Computed values

Q: What does PBEsol+DMFT give for manganese ditelluride (MnTe₂) (Cmce, #64)?
A: The largest paramagnetic-state d-shell local moment at long times is 3.035 μ_B and the largest instantaneous d-shell moment m_inst is 3.280 μ_B.

Task: estimate the PBEsol+DMFT result for Fe₆AlSi (iron aluminum silicide) (P6̄m2, #187).
Answer: largest paramagnetic-state d-shell local moment at long times 1.217 μ_B, largest instantaneous d-shell moment m_inst 2.061 μ_B and mass enhancement m*/m 2.945